LuIr7 (space group Fm-3m) by r2SCAN => bulk modulus B0 310 GPa
CaAu2GaAl (space group #129) by r2SCAN => bulk modulus B0 85 GPa
Sn2O3 (space group #148) by r²SCAN+rVV10 => bulk modulus B0 40 GPa
Mg3Rh2Cd3 (space group #189) by r2SCAN => bulk modulus B0 81 GPa